Ti6Al2O (space group P-3m1), keeping the Ti6In2O lattice by PBEsol => lowest zone-center optical phonon frequency (negative if imaginary) 77.38 1/cm
Ti3Pd5 (space group P4/mmm), +1.6% biaxial strain in the (110) plane, other dimensions held by MEAM (force field) => lowest zone-center optical phonon frequency (negative if imaginary) 73.92 1/cm
Ba2MgSe2I2 (space group I4/mmm) by PBEsol => lowest zone-center optical phonon frequency (negative if imaginary) 38.90 1/cm, average high-frequency dielectric constant 5.213, isotropically averaged refractive index n(λ → ∞) 2.283, ne − no -0.016
CaZnOS (calcium zinc oxysulfide) (space group P63mc) by PBEsol+D3 => lowest zone-center optical phonon frequency (negative if imaginary) 74.76 1/cm